| Compound | Space group | Theory | Photon energy at α = 1 × 10⁴ cm⁻¹ [eV] |
|---|---|---|---|
| MgFeCr4O8 | F-43m | r2SCAN+U with independent particles and r2SCAN+U's gap, where absorption reaches 1 per μm | 2.17 |